Simulation summary

Br8Cs4KRb3 (R-3m) | r²SCAN+rVV10 | volume of the conventional unit cell (hexagonal axes) 2054 Å³ | number of formula units Z 3
As2S2SiV2 (P-6m2) | DFT-r2SCAN | unit cell volume (7 atoms) 123.8 Å³ | volume per atom 17.69 Å³
F7KLuY (Amm2) | DFT-r2SCAN | unit cell volume 329.8 Å³ | number of formula units Z 2
CaCuO8P2Sr (P-1) | r²SCAN+U | cell volume (26 atoms) 325.0 Å³
Pb2AlTaO6 (Fm-3m) | DFT-r2SCAN | cell volume V 483.7 Å³ | number of atoms in the cell 40
Be3Se3Te4Zn4 (R3m) | DFT-PBEsol | conventional cell volume (hexagonal axes) 967.2 Å³ | number of formula units Z 3 | volume per atom 23.03 Å³
Ba4Br6O2 (P4_2/nmc) | r²SCAN+rVV10 | unit-cell volume 805.0 Å³ | number of atoms in the cell 24 | volume per atom 33.54 Å³
Cl4CrFe (Cm) | DFT (LDA) | cell volume (Z = 2) 229.4 Å³
CuAgGa2Se4 (C2) | DFT-r2SCAN | volume of the unit cell (16 atoms) 373.2 Å³ | volume per atom 23.32 Å³
Mg2Ni2O9Ta2 (P-3c1) | PBE+U | cell volume V (Z = 2) 328.8 Å³ | volume per atom 10.96 Å³
GaIn2P2Sb (P3m1) | vdW-DF-cx | volume of the conventional unit cell (6 atoms) 164.0 Å³
In7Sn3 (C2/m) | SevenNet-0 (machine-learned potential) (remark: doubtful: it relaxed to a cell whose proportions differ from the given one's by over 8%) | volume of the conventional unit cell 554.4 Å³ | number of atoms in the cell 20
MoN2Ti (P-6m2) | DFT-r2SCAN | unit cell volume (Z = 1) 39.50 Å³
MgS2Zn (Pna2_1) | r²SCANh | volume of the unit cell 337.9 Å³ | number of formula units Z 4
AlCTa2 MAX phase (P6_3/mmc) | DFT (LDA) | conventional cell volume 110.6 Å³ | number of formula units Z 2 | volume per atom 13.83 Å³
chalcopyrite CuInS2 (I-42d) | DFT (LDA) | unit-cell volume (Z = 4) 324.6 Å³
KTl (P6_3/mmc) | optB86b-vdW | cell volume 303.7 Å³ | number of atoms in the cell 8 | volume per atom 37.96 Å³
ordered Mg0.5Zn0.5Se (R-3m) | DFT-r2SCAN | volume of the conventional unit cell (hexagonal axes, 12 atoms) 235.6 Å³
Cu2In2S6Si (C2) | DFT-r2SCAN | unit cell volume (22 atoms) 471.0 Å³
F6GaSc (R-3) | DFT (LDA) | conventional cell volume (hexagonal axes, 24 atoms) 291.9 Å³
HfZrSi4 (Amm2) | DFT-r2SCAN | cell volume V 197.8 Å³ | number of atoms in the cell 12
Au2MoO4 (Fd-3m) | SevenNet-l3i5 (machine-learned potential) | unit cell volume (56 atoms) 857.5 Å³ | volume per atom 15.31 Å³
LaO (Fm-3m) | DFT-PBEsol | volume of the unit cell (Z = 4) 131.7 Å³
CdNY3 (Pmmm) | optPBE-vdW | cell volume 114.5 Å³ | number of atoms in the cell 5
Al4CeIrSi2 (P4/mmm) | mBEEF (remark: doubtful) | conventional cell volume (8 atoms) 141.0 Å³
galena (PbS) (Fm-3m) | PET-OMAD-S (machine-learned potential) | cell volume V (Z = 4) 205.9 Å³
Cd3SeTe5Zn3 (P3m1) | vdW-DF2 | volume of the unit cell (12 atoms) 417.5 Å³
δ-WN (P-6m2) | DFT-PBEsol | cell volume V (Z = 1) 20.20 Å³
CdCs2F6Zn (Fm-3m) | DFT-PBEsol | volume of the conventional unit cell (40 atoms) 646.3 Å³
chi-Co3W | DFT-r2SCAN | unit cell volume 91.01 Å³ | number of formula units Z 2
NaBiAlOsO6 (R3) | DFT-HSE06 | unit cell volume (hexagonal axes, Z = 3) 331.5 Å³ | volume per atom 11.05 Å³
Cu5Se3 (P-3m1) | r²SCAN+rVV10 | volume of the conventional unit cell 1086 Å³ | number of formula units Z 8 | volume per atom 16.97 Å³